First-principles data

r²SCAN gives the Ti-Nb-Ga compound TiNb$_{6}$Ga in No. 38 a distance to the convex hull of 76 meV/atom, an atomization energy per atom of 5.87 eV per atom, a N(E$_{F}$) of 1.09 per eV per atom, a bare linear specific-heat coefficient γ$_{b}$ of 20.56 mJ/(mol K²) and a volumetric mass density of 7.99 g/cm^3.

r²SCAN gives Ta14NbRu in Cmmm a distance to the convex hull of 18 meV/atom, an atomization energy per atom of 7.84 eV per atom, a N(E$_{F}$) of 1.04 per eV per atom, a bare linear specific-heat coefficient γ$_{b}$ of 39.4 mJ/(mol K²), a volumetric mass density of 16 g/cm^3 and a DFT+SOC formation energy of -0.081 eV per atom.

r²SCAN gives Ti4InSiC2 in P-6m2 a distance to the convex hull of 44 meV/atom, an atomization energy per atom of 5.95 eV per atom, a N(E$_{F}$) of 0.37 per eV per atom, a bare linear specific-heat coefficient γ$_{b}$ of 7.04 mJ/(mol K²) and a volumetric mass density of 5.34 g/cm^3.

r²SCAN gives barium zinc indium germanide (Ba$_{3}$Zn$_{2}$In$_{2}$Ge$_{4}$) in No. 164 a distance to the convex hull of 32 meV/atom, an atomization energy per atom of 3.20 eV per atom, a N(E$_{F}$) of 0.08 per eV per atom, a bare linear specific-heat coefficient γ$_{b}$ of 2.0 mJ/(mol K²) and a volumetric mass density of 5.72 g/cm^3.

r²SCAN gives SrAuZn3 in I4mm a distance to the convex hull of 33 meV/atom, an atomization energy per atom of 2.33 eV per atom, a N(E$_{F}$) of 0.50 per eV per atom, a bare linear specific-heat coefficient γ$_{b}$ of 5.90 mJ/(mol K²), a volumetric mass density of 7.75 g/cm^3 and a DFT+SOC formation energy of -0.414 eV per atom.

r²SCAN gives ZnSiAsP in Cc an isochoric molar heat capacity at 50 K of 19.2 J/(mol K), an isochoric molar heat capacity at 100 K of 44.8 J/(mol K), an isochoric molar heat capacity at 200 K of 74.8 J/(mol K), an isochoric molar heat capacity at 298 K of 86.4 J/(mol K), an isochoric molar heat capacity at 600 K of 96.0 J/(mol K) and an isochoric molar heat capacity at 1000 K of 98.4 J/(mol K).

r²SCAN gives the V-Zn compound VZn$_{5}$ in No. 65 a distance to the convex hull of 24 meV/atom, an atomization energy per atom of 2.05 eV per atom, a N(E$_{F}$) of 0.31 per eV per atom, a bare linear specific-heat coefficient γ$_{b}$ of 4.32 mJ/(mol K²) and a volumetric mass density of 7.45 g/cm^3.

r²SCAN gives SmAg2Ge2 in I4/mmm a distance to the convex hull of 0.0 meV/atom, a N(E$_{F}$) of 0.20 per eV per atom, a bare linear specific-heat coefficient γ$_{b}$ of 2.35 mJ/(mol K²) and a volumetric mass density of 8.51 g/cm^3.

r²SCAN gives ferroelectric NaNO$_{2}$ an entropy of lattice vibrations at 50 K of 8.0 J/(mol K), an entropy of lattice vibrations at 100 K of 30.8 J/(mol K), an entropy of lattice vibrations at 200 K of 71.2 J/(mol K), an entropy of lattice vibrations at 298 K of 99.2 J/(mol K), an entropy of lattice vibrations at 600 K of 155.6 J/(mol K) and an entropy of lattice vibrations at 1000 K of 202.4 J/(mol K). Measurements on NaNO2 (Imm2) find a standard entropy of 103.8 J/(mol K) (298 K).

r²SCAN predicts that bismuth indium oxide (BiInO$_{3}$) in No. 148 has an entropy of lattice vibrations at 50 K of 14.0 J/(mol K), an entropy of lattice vibrations at 100 K of 40.5 J/(mol K), an entropy of lattice vibrations at 200 K of 90.0 J/(mol K), an entropy of lattice vibrations at 298 K of 129.5 J/(mol K), an entropy of lattice vibrations at 600 K of 209.0 J/(mol K) and an entropy of lattice vibrations at 1000 K of 270.5 J/(mol K).

r²SCAN predicts that co-substituted NiAl$_{3}$ (Cu on 4/8 Ni sites, Pb on 2/24 Al sites) (remark: it fails the test of stability) has a relative volume of formation of -0.830 %, a ΔH$_{f}$ of -0.168 eV/atom and a decomposition energy (compound minus competing phases) of 0.099 eV/atom.

r2SCAN+rVV10 predicts that francium bromide (FrBr$_{2}$) in No. 139 has an isochoric molar heat capacity at 50 K of 54.0 J/(mol K), an isochoric molar heat capacity at 100 K of 67.5 J/(mol K), an isochoric molar heat capacity at 200 K of 72.6 J/(mol K), an isochoric molar heat capacity at 298 K of 73.8 J/(mol K), an isochoric molar heat capacity at 600 K of 74.7 J/(mol K) and an isochoric molar heat capacity at 1000 K of 74.7 J/(mol K).